Simulation summary

Formula & Symmetry & Functional & Remark & Result \\
\hline
tetragonal Ag$_2$CaS$_2$ & No. 139 & GGA-PBEsol & - & unit-cell volume 194.9 Å³; number of formula units Z 2 \\
Mn3TeO8 & C2/m & r2SCAN+U+rVV10 & - & unit-cell volume (Z = 2) 254.4 Å³ \\
tetragonal Hf$_2$La$_2$O$_5$Se$_2$ & No. 139 & GGA-PBEsol & - & unit-cell volume (22 atoms) 396.8 Å³ \\
tetragonal AlIn$_2$N$_4$Y & No. 119 & GGA-PBEsol & - & unit-cell volume (Z = 2) 194.3 Å³; volume per atom 12.14 Å³ \\
TlCrCl3 & Pnma & r2SCAN+rVV10 & - & unit-cell volume 481.6 Å³; number of formula units Z 4 \\
trigonal Cd$_2$SSe$_2$TeZn$_2$ & No. 156 & GGA-PBEsol & - & unit-cell volume 205.2 Å³; number of atoms in the cell 8 \\
tetragonal AgGaHg$_2$Te$_4$ & No. 82 & GGA-PBEsol & - & unit-cell volume (16 atoms) 514.1 Å³ \\
orthorhombic O$_{11}$V$_2$W$_2$ & No. 62 & r²SCAN & - & unit-cell volume 859.2 Å³; number of atoms in the cell 60 \\
Co3Cu3Sn2 & R-3m & PW91 & - & unit-cell volume (hexagonal axes) 334.7 Å³; number of formula units Z 3 \\
monoclinic C$_4$Ge$_7$Sn & No. 8 & GGA-PBEsol & - & unit-cell volume (24 atoms) 383.0 Å³; volume per atom 15.96 Å³ \\
monoclinic C$_5$H$_5$FAtN & No. 11 & HSE06+D3 & - & unit-cell volume 376.4 Å³; number of atoms in the cell 26 \\
EuB6 & Pm-3m & r²SCAN & - & unit-cell volume 71.61 Å³; number of atoms in the cell 7 \\
cubic HfLaNaNbO$_6$ & No. 216 & r²SCAN & - & unit-cell volume 527.1 Å³; number of atoms in the cell 40 \\
orthorhombic Mo$_2$NbTa & No. 35 & GGA-PBEsol & - & unit-cell volume (8 atoms) 130.9 Å³; volume per atom 16.37 Å³ \\
orthorhombic Co$_2$MoTi$_3$ & No. 42 & GGA-PBEsol & - & unit-cell volume (24 atoms) 333.3 Å³ \\
tetragonal AsBe & No. 119 & r²SCAN & - & unit-cell volume (Z = 2) 65.32 Å³; volume per atom 16.33 Å³ \\
CaMg4CdN4 & P-3m1 & r2SCAN+rVV10 & - & unit-cell volume (Z = 1) 127.4 Å³ \\
HgAs & P-3m1 & r2SCAN+rVV10 & - & unit-cell volume (4 atoms) 107.3 Å³ \\
Fe15Pd44C & P4/m & r²SCAN & - & unit-cell volume (60 atoms) 857.4 Å³ \\
monoclinic CaO$_6$Pb$_2$W & No. 12 & PET-OMat-S (machine-learned potential) & - & unit-cell volume (20 atoms) 295.5 Å³ \\
monoclinic BiN$_2$OSb & No. 9 & r²SCAN & - & unit-cell volume (20 atoms) 329.2 Å³; volume per atom 16.46 Å³ \\
monoclinic Ge$_4$SeTe$_3$ & No. 12 & PET-OMAD-S (machine-learned potential) & - & unit-cell volume 393.8 Å³; number of formula units Z 2 \\
hexagonal CdO$_2$Zn & No. 187 & GGA-PBEsol & - & unit-cell volume (4 atoms) 53.73 Å³ \\
orthorhombic AlB$_3$N$_4$ & No. 44 & GFN1-xTB (tight binding) & doubtful: it relaxed to a cell whose proportions differ from the given one's by over 8% & unit-cell volume 184.8 Å³; number of formula units Z 2 \\